Computed values

| Compound | Space group | System | Method | Calculated Eg [eV] |
|---|---|---|---|---|
| ordered AlP0.5As0.5 | Pmn21 | - | DD-r2SCANH | 2.5 |
| Bi6Cu3S10I | Pnma | r2SCAN-optimized structure | PBEsol-1/2 | 1.5 |
| TaWV2S8 | Pmm2 | ferromagnetic | BEEF-vdW | 0.0 |
| NaBaP | P-62m | - | GW (G₀W₀@r2SCAN) | 1.8 |
| Sr8Ca | I4/mmm | (110) slab, 17.6 Å slab | DFT-r2SCAN | 0.0 |
| Mo3Rh | Pm-3n | +1.5% (110) biaxial strain | DFT-HSE06 | 0.0 |
| FrBe2BO3F2 | R32 | -1% biaxial strain in the (0001) plane | DD-r2SCANH | 9.9 |
| NaICl2 | C2/c | -1% (001) biaxial strain | PBE0 | 3.6 |